MgFeCr4O8 [Cm] | r²SCAN+U and HSE06 (remark: signs depend on the cell's orientation) | piezoelectric polarisation per unit strain, e11 0.06 C/m2 | piezoelectric polarisation per unit strain, e12 0.07 C/m2 | piezoelectric polarisation per unit strain, e13 -0.14 C/m2 | piezoelectric polarisation per unit strain, e15 -0.03 C/m2 | piezoelectric polarisation per unit strain, e24 -0.16 C/m2 | piezoelectric polarisation per unit strain, e26 -0.23 C/m2
rocksalt strontium telluride [Fm-3m] | AM05 | E_f -1.71 eV atom⁻¹
Mg2MoN4Sr [Pmn21], for T = 600 K | r2SCAN | κ_lat 4.1 W/(m K) | monoisotopic lattice thermal conductivity 4.1 W/(m K) | κ_lat (grain size 100 nm) 2.8 W/(m K) | phonon thermal diffusivity 1.6 mm²/s | CV 2.60 MJ/(m³ K) | anharmonic phonon linewidth as a percentage of phonon frequency (weighted by heat capacity) 2.9
CoIrMgTa [F-43m] | r2SCAN | average net Bader charge per Mg atom 1.61 e | average net Bader charge per Ta atom 1.28 e | average net Bader charge per Co atom -0.56 e | average net Bader charge per Ir atom -2.32 e
HfS6Sn2 [R-3], under 2 GPa pressure | rVV10 | cell volume per atom 22.4 Å^3/atom
CoBe3O [P-4m2], (203) surface, no spin | PBEsol (remark: perhaps lowered by a distortion) | surface energy γ 2.39 J/m2
Ca2MgV2O8·2H2O [P-1] | r2SCAN | energy above the convex hull 0.0 meV per atom | cohesive energy Ec 5.21 eV atom⁻¹ | calculated density 3.08 g/cm³
ScVO4(101) (I41/amd)/BaAu2O4(112) (I41/a) interface | r²SCAN+rVV10 | shortest nearest-neighbor distance across the interface 1.95 Å
IrO4Ru [Cmmm], (1,1) superlattice | SevenNet-l3i5 (machine-learned potential) | cell volume per atom 11.0 Å^3/atom
Hf3O8Sn [P-43m] | r2SCAN | isotropic shear modulus μ (Hill approximation) 47.81 GPa | polycrystalline Young's modulus (Hill) 134.7 GPa | C11 353.4 GPa | C12 191.6 GPa | C44 33.12 GPa
Am3Bi [P63/mmc] | r²SCAN+rVV10 | reflectance at 450 nm 47 % | reflectance at 550 nm 49 % | reflectance at 633 nm 49 % | reflectance at 650 nm 50 %
BCoNY [P4/nmm] | r2SCAN | B-site Vzz -0.68 ×10²¹ V/m² | quadrupole asymmetry parameter for boron 0.00 | absolute value of eQV_zz/h at the boron nucleus 0.667 MHz | B NQR frequency ν_NQR (highest line) 0.333 MHz | N-site Vzz 0.70 ×10²¹ V/m² | quadrupole asymmetry parameter for nitrogen 0.00
interface of β-Al1.25Ga0.75O3 with β-Ga2O3 on a (001) β-Al0.75Ga1.25O3 substrate | a dielectric-dependent hybrid+SOC (remark: this method failed a lab check: barrier for holes) | valence band offset Ev(first layer) − Ev(second layer) -0.194 eV
InLa2Ru [Amm2] | r2SCAN | absolute value of eQV_zz/h at the indium nucleus 281 MHz | In NQR frequency ν_NQR (highest line) 46.3 MHz
Ti2Sn3O10 [Cmm2] | r2SCAN | index of refraction for a-polarized light 2.227 | nb 2.170 | refractive index for light polarized along the c axis 2.331
Co3Pd [P-6m2], spin-restricted | LDA (remark: doubtful: it includes the strain energy of another functional's geometry) | relative energy (reference: run with ferromagnetic initial moments) 213.5 meV per Co atom